First-principles data

Q: What does DFT-PBEsol give for La₄Y₄SnGe₃O₂ (Amm2)?
A: The unit cell volume is 676.6 Å³, the number of formula units Z is 2 and the volume per atom is 24.16 Å³.

Task: estimate the r²SCAN+D3(BJ) result for hcp elemental cadmium (P6₃/mmc).
Answer: unit cell volume 42.43 Å³ and number of atoms in the cell 2